Computed values

Compound & Method & Remark & Result \\
\hline
Sb (0001)/1L Bi2Te3 contact & r2SCAN+rVV10 & - & unrelaxed work of adhesion 0.406 J/m^2; interlayer spacing at the contact 2.565 Å; WF of the contact 4.393 eV; vacuum level change (sheet-covered minus bare surface) -0.013 eV \\
monolayer WSe2 on Nb(100) & r2SCAN+rVV10 & - & unrelaxed work of adhesion 1.432 J/m^2; interlayer spacing at the contact 2.346 Å; WF of the contact 3.644 eV; vacuum level change (sheet-covered minus bare surface) 0.402 eV \\
ZrN (100)/1L MoSSe (Se side down) contact & r2SCAN+rVV10 & - & unrelaxed work of adhesion 1.03 J/m^2; interlayer spacing at the contact 3.00 Å; WF of the contact 2.16 eV; vacuum level change (sheet-covered minus bare surface) 2.53 eV \\
Bi (01-12)/1L MoS2 contact & r2SCAN+rVV10 & - & unrelaxed work of adhesion 0.362 J/m^2; WF of the contact 4.225 eV \\
TaSe2/1L InSe contact & r2SCAN+rVV10 & - & unrelaxed work of adhesion 0.245 J/m^2; interlayer spacing at the contact 3.414 Å; WF of the contact 5.618 eV; vacuum level change (sheet-covered minus bare surface) -0.153 eV \\
NbS2/1L MoS2 contact & r2SCAN+rVV10 & - & unrelaxed work of adhesion 0.309 J/m^2; interlayer spacing at the contact 3.27 Å; WF of the contact 6.30 eV; vacuum level change (sheet-covered minus bare surface) -0.347 eV \\
monolayer Bi2Te3 on PdTe2 & r2SCAN+rVV10 & - & unrelaxed work of adhesion 0.281 J/m^2; interlayer spacing at the contact 3.371 Å; WF of the contact 4.794 eV; vacuum level change (sheet-covered minus bare surface) -0.144 eV \\
monolayer PdSe2 on Zr(0001) & r2SCAN+rVV10 & the sheet didn't stay whole & unrelaxed work of adhesion 5.391 J/m^2; interlayer spacing at the contact 1.918 Å; WF of the contact 4.343 eV; vacuum level change (sheet-covered minus bare surface) 1.014 eV \\
Os (10-10)/1L WSe2 contact & r2SCAN+rVV10 & - & unrelaxed work of adhesion 1.257 J/m^2; interlayer spacing at the contact 2.403 Å; WF of the contact 5.173 eV; vacuum level change (sheet-covered minus bare surface) -0.866 eV \\
monolayer antimonene on Pd(111) & r2SCAN+rVV10 & - & unrelaxed work of adhesion 2.051 J/m^2; interlayer spacing at the contact 2.257 Å; WF of the contact 5.360 eV; vacuum level change (sheet-covered minus bare surface) -0.826 eV \\
Mg (10-10)/1L InSe contact & r2SCAN+rVV10 & - & unrelaxed work of adhesion 0.416 J/m^2; interlayer spacing at the contact 2.61 Å; WF of the contact 3.78 eV \\
Ir (110)/1L PbI2 contact & r2SCAN+rVV10 & the sheet didn't stay whole & unrelaxed work of adhesion 1.228 J/m^2; interlayer spacing at the contact 2.50 Å; WF of the contact 4.997 eV \\
Ag (100)/1L MoTe2 contact & r2SCAN+rVV10 & - & unrelaxed work of adhesion 0.768 J/m^2; interlayer spacing at the contact 2.80 Å; WF of the contact 4.36 eV \\
HfTe2/1L WSSe (Se side down) contact & r2SCAN+rVV10 & - & unrelaxed work of adhesion 0.265 J/m^2; interlayer spacing at the contact 3.623 Å; WF of the contact 4.883 eV; vacuum level change (sheet-covered minus bare surface) 0.650 eV \\